DFT results

DFT-r2SCAN predicts that Mn2ZnAl (P4/mmm) has a mean atoms-in-molecules (AIM) charge on Mn of -0.02 e, a mean atoms-in-molecules (AIM) charge on Zn of -0.52 e and a mean atoms-in-molecules (AIM) charge on Al of 0.56 e. TPSS predicts that F_N in TaNbCN (P3m1) (25% F) has an average DOS within approximately ±0.4 eV of the Fermi level of 0.397 states/eV per atom.